DFT results

Compound; Symmetry; Method; Result
BaGe(AsO4)2; C2/m; DFT (r2SCAN); "average phonon frequency of the Ba atoms 87 1/cm; average phonon frequency of the Ge atoms 281 1/cm; average phonon frequency of the As atoms 336 1/cm; average phonon frequency of the O atoms 477 1/cm"
Hf2ZrPd4Sb4; I-42m; DFT (r2SCAN); "average phonon frequency of the Hf atoms 122 1/cm; average phonon frequency of the Zr atoms 174 1/cm; average phonon frequency of the Pd atoms 147 1/cm; average phonon frequency of the Sb atoms 137 1/cm"
B₆GaO₁₈Sr₆Y; R3̄; DFT (r2SCAN); "average phonon frequency of the Sr atoms 137 1/cm; average phonon frequency of the Y atoms 187 1/cm; average phonon frequency of the Ga atoms 231 1/cm; average phonon frequency of the B atoms 901 1/cm; average phonon frequency of the O atoms 472 1/cm"
AgO₆PtSb; P3̄1c; DFT (r2SCAN); "average phonon frequency of the Ag atoms 140 1/cm; average phonon frequency of the Pt atoms 193 1/cm; average phonon frequency of the Sb atoms 211 1/cm; average phonon frequency of the O atoms 448 1/cm"
Mg3HgS4; P-43m; DFT (r2SCAN); "average phonon frequency of the Mg atoms 257 1/cm; average phonon frequency of the Hg atoms 58 1/cm; average phonon frequency of the S atoms 238 1/cm"
sodium octafluoroprotactinate(V); I4/mmm; DFT (r2SCAN); "average phonon frequency of the Na atoms 180 1/cm; average phonon frequency of the Pa atoms 153 1/cm; average phonon frequency of the F atoms 279 1/cm"
CoF₆MgNi; P3̄1c; r²SCAN+U; "average phonon frequency of the Mg atoms 352 1/cm; average phonon frequency of the Ni atoms 224 1/cm; average phonon frequency of the Co atoms 223 1/cm; average phonon frequency of the F atoms 313 1/cm"
NiRuSe₄; P2₁/c; DFT (r2SCAN); "mean vibrational frequency 182 1/cm; Debye temperature from the first moment of the phonon density of states 350 K; largest gap in the vibrational density of states (VDOS) 0 1/cm; zero-point energy 33.9 meV atom⁻¹; c_v at 298 K 0.294 J/(g K)"
GaIrLaO₆; P3̄1c; DFT (r2SCAN); "average phonon frequency of the La atoms 109 1/cm; average phonon frequency of the Ga atoms 221 1/cm; average phonon frequency of the Ir atoms 200 1/cm; average phonon frequency of the O atoms 435 1/cm"
ordered BeTe₀.₇₅Se₀.₂₅; P4̄m2; DFT (r2SCAN); "average phonon frequency of the Be atoms 444 1/cm; average phonon frequency of the Te atoms 124 1/cm; average phonon frequency of the Se atoms 154 1/cm"
wurtzite-derived beryllium silicon nitride; -; DFT (r2SCAN); "average phonon frequency of the Be atoms 617 1/cm; average phonon frequency of the Si atoms 546 1/cm; average phonon frequency of the N atoms 682 1/cm"
ordered Hg₀.₅Zn₀.₅Se; Pmn2₁; r²SCAN+rVV10; "average phonon frequency of the Hg atoms 60 1/cm; average phonon frequency of the Zn atoms 140 1/cm; average phonon frequency of the Se atoms 153 1/cm"